Simulation summary

| compound | space group | method | result |
|---|---|---|---|
| orthorhombic Ba₅Se₂S₂Te | Immm, no. 71 | HSE06 | unit cell volume (20 atoms) 728.5 Å³ |
| orthorhombic Mg₂CdTeSe₂ | Imm2, no. 44 | r²SCAN+rVV10 | unit cell volume (12 atoms) 346.4 Å³; volume per atom 28.87 Å³ |
| K3BP2 | C2/c | GGA-PBE | unit cell volume (24 atoms) 712.6 Å³; volume per atom 29.69 Å³ |
| β-ZnP₂ | P2₁/c, no. 14 | r²SCAN | unit cell volume 470.9 Å³; number of formula units Z 8; volume per atom 19.62 Å³ |
| rhombohedral Pd₄ZnAl₃ | R3̄m, no. 166 | GGA-PBEsol | unit cell volume (hexagonal axes) 335.8 Å³; number of atoms in the cell 24; volume per atom 13.99 Å³ |
| triclinic Fe₉O₁₀ | P1̄, no. 2 | r²SCAN+U | unit cell volume (Z = 1) 201.6 Å³ |
| rhombohedral LaAlSe₃ | R3̄c, no. 167 | GGA-PBEsol | unit cell volume (hexagonal axes, Z = 6) 698.4 Å³ |
| monoclinic Sn₂Cd₂Se₃Te | C2/m, no. 12 | GGA-PBEsol | unit cell volume 407.3 Å³; number of atoms in the cell 16 |
| trigonal TiCrN₂ | P3̄m1, no. 164 | PET-OMat-S (machine-learned potential) | unit cell volume (Z = 3) 110.5 Å³; volume per atom 9.205 Å³ |
| triclinic ordered RhAl₀.₆₂₅Ga₀.₃₇₅ | P1, no. 1 | PET-OMAD-S+D3(BJ) (machine-learned potential) | unit cell volume (16 atoms) 211.6 Å³ |
| MnP-type CrAs | - | optB86b-vdW | unit cell volume 120.5 Å³; number of formula units Z 4 |
| trigonal BaSi₂ | P3̄m1, no. 164 | MS1 | unit cell volume 77.05 Å³; number of atoms in the cell 3 |